| Crystal | Space group | Theory | Result |
|---|---|---|---|
| N₂SiZn | R3m | DFT-r2SCAN | unit-cell volume (hexagonal axes, 12 atoms) 125.8 Å³ |
| MoO₃Sm | Pnma | r²SCAN+U | volume of the conventional unit cell (Z = 4) 256.4 Å³ |
| Nb2Re2S7Te | Pm | HSE06+D3(BJ) | conventional cell volume 214.1 Å³; number of formula units Z 1 |
| AuCuSi₂Zn₂ | F222 | vdW-DF | cell volume 405.4 Å³; number of formula units Z 4; volume per atom 16.89 Å³ |
| AuCaSr₃ | Cm | DFT-r2SCAN | cell volume V 854.0 Å³; number of atoms in the cell 20 |
| B₆NpOsU | Pbam | DFT-r2SCAN | unit cell volume (Z = 4) 385.6 Å³ |
| Pb3TiO6 | C2/m | DFT-r2SCAN | cell volume (Z = 2) 270.4 Å³ |
| Li2CdGeO4 | Pmn21 | r²SCAN+rVV10 | unit cell volume (Z = 2) 183.0 Å³ |
| InGa2SbAs2 | P3m1 | optB88-vdW | volume of the conventional unit cell (6 atoms) 165.9 Å³ |
| CdHgSeTe | P3m1 | DFT-PBEsol | unit cell volume 126.3 Å³; number of atoms in the cell 4; volume per atom 31.57 Å³ |
| Ca₂CdO₆U | Fm-3m | SCAN+rVV10 | unit cell volume (40 atoms) 600.5 Å³ |
| Li₇O₆Ta | R3 | DFT-r2SCAN | volume of the conventional unit cell (hexagonal axes) 383.9 Å³; number of atoms in the cell 42; volume per atom 9.140 Å³ |
| C₂Si₂SnTi | P3m1 | rev-vdW-DF2 | unit cell volume (6 atoms) 86.11 Å³ |
| B2 InY | Pm-3m | optB88-vdW | volume of the conventional unit cell 53.08 Å³; number of atoms in the cell 2; volume per atom 26.54 Å³ |
| Nb₃Sb | Pm-3n | DFT-r2SCAN | cell volume V 147.3 Å³; number of atoms in the cell 8 |
| L21 Au₂InTm | - | MACE-MPA-0 (machine-learned potential) | unit cell volume 336.0 Å³; number of formula units Z 4 |